{"compound": "MgYSc4", "space_group": "P4/mmm", "system": "Hf substituting for Y, 1 in 4", "method": "r2SCAN", "lattice parameter a [Å]": 3.388, "c-axis length [Å]": 13.22, "average distance from the impurity site to the 12 nearest atoms [Å]": 3.321, "relative change in volume per atom [%]": -2.154}
{"compound": "InTa3N6", "space_group": "C2/m", "method": "r2SCAN", "formation energy [eV/atom]": -0.98}
{"compound": "In4NAsSb2", "space_group": "P3m1", "method": "OFR2", "remark": "doubtful: it includes the strain energy of another functional's geometry", "formation energy [eV/atom]": 0.04}
{"compound": "Mg2SeS", "space_group": "P3m1", "system": "at 300 K", "method": "r2SCAN", "ω at 50% κ_ph accumulation [cm-1]": 63, "ω at 90% κ_ph accumulation [cm-1]": 135}